Computed values

| formula | symmetry | system | method | average lattice thermal conductivity at room temperature (BTE, r2SCAN) with the atomic mass of one element changed [W/m-K] | lattice thermal conductivity along the most conductive direction at room temperature (BTE, r2SCAN, atomic mass of one element changed) [W/m-K] | smallest principal component of the lattice thermal conductivity tensor at room temperature from the Boltzmann transport equation with r²SCAN and a modified mass for one element [W/m-K] | lattice thermal conductivity anisotropy κ_max/κ_min at room temperature with one element's mass changed (BTE, r2SCAN) | isotopically pure average lattice thermal conductivity at room temperature (r2SCAN, BTE, one element's mass changed) [W/m-K] | average phonon linewidth-to-frequency ratio at room temperature from the r2SCAN Boltzmann transport equation with the mass of one element modified [%] |
|---|---|---|---|---|---|---|---|---|---|
| low-temperature lithium arsenate | - | temperature: 300, mass of: Li, mass: 39.0 | Boltzmann equation in r2SCAN, with Li's mass set to 39 | 10.44 | 12.44 | 8.89 | 1.40 | 10.73 | 1.99 |
| trigonal ZnHfN₂ | P3m1 | temperature: 300, mass of: Hf, mass: 91.2 | Boltzmann equation in r2SCAN, with Hf's mass set to 91.2 | 9.19 | 9.83 | 7.90 | 1.24 | 9.31 | 3.35 |
| pyrochlore yttrium pyrogermanate | Fd-3m | temperature: 300, mass of: Y, mass: 27.0 | Boltzmann equation in r2SCAN, with Y's mass set to 27 | 8.41 | 8.41 | 8.41 | 1.00 | 8.51 | 2.05 |
| trigonal Ba₄Y₃AgAl₄O₁₅ | P3m1 | temperature: 300, mass of: Ag, mass: 23.0 | Boltzmann equation in r2SCAN, with Ag's mass set to 23 | 1.24 | 1.55 | 1.08 | 1.44 | 1.24 | 5.39 |